{"compound": "Al₂Au₅Mg", "space_group": "No. 65", "method": "LAK", "remark": "doubtful: it includes the strain energy of another functional's geometry", "energy of mixing from Mg3Al and Au3Al in the I4/mmm structure [meV/atom]": -174.0}
{"compound": "diamond(110)/Mo interface", "method": "DFT (r2SCAN)", "interface energy [J/m²]": 3.72}
{"compound": "DyTlP₂Se₆", "space_group": "No. 4", "method": "r²SCAN+rVV10", "volume [Å³/atom]": 26}
{"compound": "C₄H₁₂I₄N₂", "space_group": "No. 2", "system": "at p = 3 GPa", "method": "HSE06+D3", "longest distance from H to its first shell of neighbours [Å]": 1.090, "change in volume [%]": -16.13}
{"compound": "Ga₆NbHf", "space_group": "No. 123", "method": "DFT (r2SCAN)", "remark": "metallic, and in good metals electrons carry most of the heat", "bulk over shear modulus": 1.32, "longitudinal sound speed [km/s]": 5.33, "transverse sound speed [km/s]": 3.27, "mean sound speed [km/s]": 3.61, "Debye temperature [K]": 425, "minimum lattice thermal conductivity [W/(m K)]": 1.0}
{"compound": "ZnBaAsF", "space_group": "No. 129", "system": "Zn-site vacancy (V_Zn), at the chemical potential limit most favorable to the defect", "method": "r²SCAN with HSE06 band edges", "formation energy with Fermi level at valence band top (charge +2) [eV]": 2.04, "formation energy with Fermi level at valence band top (charge 0) [eV]": 1.78, "formation energy with Fermi level at valence band top (charge -1) [eV]": 1.86, "formation energy with Fermi level at valence band top (charge -2) [eV]": 2.01}
{"compound": "ilmenite-type CaSnO₃(10-14) covered by orthorhombic Ni₂Si(101)", "method": "r²SCAN+rVV10", "shortest distance across [Å]": 1.63, "interface dipole [eV]": 1.04}
{"compound": "SnTe", "space_group": "Pnma", "system": "Te on Sn's site, in the growth that favours it most", "method": "r²SCAN+rVV10 with HSE06 band edges", "remark": "further charges may be stable", "formation energy with Fermi level at valence band top (charge +2) [eV]": 1.42, "formation energy with Fermi level at valence band top (charge +1) [eV]": 1.27, "formation energy with Fermi level at valence band top (charge 0) [eV]": 1.24, "formation energy with Fermi level at valence band top (charge -1) [eV]": 1.67, "formation energy with Fermi level at valence band top (charge -2) [eV]": 2.05}
{"compound": "non-crystalline 45.4La₂O₃·46.2SiO₂·8.5Al₂O₃", "method": "r²SCAN+rVV10", "remark": "a learned potential made the glass; this method failed its lab check; its conductivities tend to be low", "Allen-Feldman thermal conductivity (100 K) [W/(m K)]": 0.366, "Allen-Feldman thermal conductivity (150 K) [W/(m K)]": 0.479, "Allen-Feldman thermal conductivity (200 K) [W/(m K)]": 0.555, "Allen-Feldman thermal conductivity (250 K) [W/(m K)]": 0.606, "Allen-Feldman thermal conductivity (400 K) [W/(m K)]": 0.687, "Allen-Feldman thermal conductivity (500 K) [W/(m K)]": 0.713}
{"compound": "BaPd5Si2", "space_group": "Immm", "system": "(001) surface", "method": "DFT (r2SCAN)", "remark": "on (001), S next to Ba and Pd, H to Pd", "energy of H2S's fragments side by side in r2SCAN [eV]": -1.86}
{"compound": "La3Y4S8", "space_group": "C2/m", "system": "(110) surface, ending in 4 S over LaY3 and, on the other side, ending in La2Y over 4 S", "method": "DFT (r2SCAN)", "mean surface energy [J/m²]": 1.14, "mean tensile surface stress averaged over directions [N/m]": -0.3}
{"compound": "BiTi₂", "space_group": "No. 139", "system": "(100) in-plane biaxial strain of +2%", "method": "PET-OMat-S (machine-learned potential)", "lowest optical phonon at the zone centre (negative if imaginary) [cm⁻¹]": 63.19}
{"compound": "Ag₄Sr₃Ba", "space_group": "No. 6", "method": "DFT (r2SCAN)", "shear modulus [GPa]": 14.0, "Young's modulus [GPa]": 36.0, "Poisson ratio": 0.29, "density [g/cm³]": 5.27, "hydrostatic bulk modulus [GPa]": 28.3, "universal anisotropy index": 0.27}
{"compound": "LiHo3Ge2O8F2", "space_group": "C2/c", "system": "Sb on Ge's site", "method": "r²SCAN with HSE06 band edges", "emission width at 300 K (hole capture at charge -1) [eV]": 0.75}
{"compound": "Os₂Sr₃O₉", "space_group": "No. 166", "method": "DFT (r2SCAN)", "plasma frequency [eV]": 1.70, "rms Fermi velocity [×10⁵ m/s]": 1.77, "resistivity times mean free path [×10⁻¹⁶ Ω m²]": 33.9, "lowest plasma frequency [eV]": 0.41, "highest plasma frequency [eV]": 2.06, "resistivity times mean free path along best axis [×10⁻¹⁶ Ω m²]": 23.1}
{"compound": "Rh₃Fe", "space_group": "No. 194", "method": "DFT (r2SCAN)", "mean Bader charge (Fe) [e]": 0.77, "mean Bader charge (Rh) [e]": -0.26}
{"compound": "Y2AlSiC", "space_group": "P21/m", "method": "DFT (r2SCAN)", "field gradient Vzz (C) [×10²¹ V/m²]": 0.59, "field gradient's asymmetry (C)": 0.06}
{"compound": "Al₂Ba", "space_group": "No. 227", "method": "DFT (r2SCAN)", "superconducting temperature at other mu star (0.10) [K]": 5.0, "superconducting temperature at other mu star (0.16) [K]": 2.4}
{"compound": "melilite-type strontium zinc silicate", "system": "F substitutional on O (F_O), 4e site, x = 0.36, y = 0.86, z = 0.74, in the growth limit that most favours the defect", "method": "r²SCAN with HSE06 band edges", "formation energy with Fermi level at valence band top (charge +1) [eV]": -2.34, "formation energy with Fermi level at valence band top (charge 0) [eV]": 2.98, "formation energy with Fermi level at valence band top (charge -1) [eV]": 7.43}
{"compound": "Cs2GeBr2Cl4", "space_group": "I4/mmm", "method": "hybrid DFT (HSE06)", "calculated least direct gap [eV]": 2.63, "calculated band gap with spin-orbit coupling [eV]": 2.52, "calculated least direct gap with spin-orbit coupling [eV]": 2.52}
{"compound": "Pt2Mo-type VNi2", "space_group": "Immm", "system": "-0.8% biaxial strain in the (010) plane", "method": "DFT (r2SCAN)", "lowest optical phonon at the zone centre (negative if imaginary) [cm⁻¹]": 186.0}
{"compound": "Eu3YV4O16", "space_group": "C222", "method": "DFT (r2SCAN)", "electron mass (along a) [m_e]": 19}
{"compound": "cubic ZnSe₂(100) covered by CuAu-type NbIr(110)", "method": "r²SCAN+rVV10", "shortest distance across [Å]": 2.46, "interface dipole [eV]": -0.515}
{"compound": "NbAsPCl13", "space_group": "Cmc21", "method": "r²SCAN+rVV10", "nearest neighbours (P–Cl) [Å]": 1.95, "nearest neighbours (As–Cl) [Å]": 2.19, "nearest neighbours (Nb–Cl) [Å]": 2.35}
{"compound": "Au₂CuSr₆", "space_group": "No. 58", "method": "DFT (r2SCAN)", "states at Fermi level with spin-orbit coupling [per eV per atom]": 0.60}
{"compound": "Sn₂Ni₄LaCa", "space_group": "No. 187", "method": "DFT (r2SCAN)", "formation energy [eV/atom]": -0.4}
{"compound": "YScMgGa", "space_group": "F-43m", "method": "DFT (r2SCAN)", "interband ε2 (0.5 eV)": 0.22, "interband ε2 (0.75 eV)": 19, "interband ε2 (1 eV)": 25, "interband ε2 (1.25 eV)": 33, "interband ε2 (1.5 eV)": 30, "interband ε2 (2 eV)": 24}
{"compound": "Ag₃TeSe₂", "space_group": "No. 12", "method": "r²SCAN+rVV10", "mean Bader basin volume (Ag) [Å³]": 20.8, "mean Bader basin volume (Te) [Å³]": 31.2, "mean Bader basin volume (Se) [Å³]": 26.3}
{"compound": "La2PtO5", "space_group": "P21/c", "method": "DFT (r2SCAN)", "calculated band gap [eV]": 1.3}
{"compound": "GaAs(100)/Nb₄N₅ interface", "method": "r²SCAN with HSE06 band edges", "remark": "this method failed its lab check", "electron barrier [eV]": 0.56, "hole barrier [eV]": 0.67}
{"compound": "non-crystalline 60.3B₂O₃·27.6SiO₂·12.1Al₂O₃", "method": "r²SCAN+rVV10", "remark": "a learned potential made the glass; the cells have voids; this method failed its lab check; its conductivities tend to be low", "Allen-Feldman thermal conductivity (600 K) [W/(m K)]": 0.879}
{"compound": "Sn₄AsTe₂Se", "space_group": "No. 10", "method": "r²SCAN+rVV10", "remark": "metallic, and in good metals electrons carry most of the heat", "bulk over shear modulus": 2.08, "longitudinal sound speed [km/s]": 3.72, "transverse sound speed [km/s]": 2.01, "mean sound speed [km/s]": 2.25, "Debye temperature [K]": 220, "minimum lattice thermal conductivity [W/(m K)]": 0.47}